Computed values

## Ge1 Ni1 Sn2 Sr1 (I4mm, tetragonal)
r2SCAN results
volume of the unit cell (Z = 2): 226.0 Å³

## Al1 Bi1 Fe2 O6 (R3, rhombohedral)
PET-OMat-S (machine-learned potential) results
volume of the conventional unit cell (hexagonal axes, Z = 3): 343.2 Å³
volume per atom: 11.44 Å³

## Ge1 O4 Sn1 (Cmmm, orthorhombic)
PBE results
unit cell volume: 133.2 Å³
number of formula units Z: 2
volume per atom: 11.10 Å³

## Pb3CdTe4 (C2/m)
PBEsol results
unit cell volume: 507.9 Å³
number of atoms in the cell: 16

## BaAl2Te4 (P4/nbm)
PBEsol results
volume of the unit cell: 474.8 Å³
number of formula units Z: 2

## HfMoN2 (P4/mmm)
revTPSS results
volume of the conventional unit cell: 43.24 Å³
number of atoms in the cell: 4

## Al2 As1 Ga2 In2 N5 (C2, monoclinic)
r2SCAN results
unit cell volume: 667.5 Å³
number of formula units Z: 4
volume per atom: 13.91 Å³

## rutile-type IrO2
r2SCAN results
volume of the unit cell: 63.66 Å³
number of formula units Z: 2

## Cu1 Pd1 (Pmmn, orthorhombic)
MS1 results
cell volume (4 atoms): 52.36 Å³

## Cu2 Ge1 Te3 (Imm2, orthorhombic)
PET-OMat-S (machine-learned potential) results
unit-cell volume (Z = 2): 330.5 Å³

## L12 Fe3Ga
r2SCAN results
volume of the conventional unit cell (4 atoms): 48.28 Å³

## Ge4 Rb1 Te4 Ti4 (Cmmm, orthorhombic)
r2SCAN results
unit cell volume (26 atoms): 653.4 Å³

## Be2LiGaSe4 (I-42m)
revTPSS results
cell volume V: 316.9 Å³
number of atoms in the cell: 16
volume per atom: 19.81 Å³

## H1 Li1 (I-43d, cubic)
PBE results
conventional cell volume (Z = 12): 232.8 Å³

## thortveitite-type In2Si2O7
r2SCAN results
volume of the conventional unit cell (22 atoms): 263.8 Å³
volume per atom: 11.99 Å³

## S2 Te1 (P6_3/mmc, hexagonal)
HSE06+D3(BJ) results
unit cell volume (Z = 2): 138.5 Å³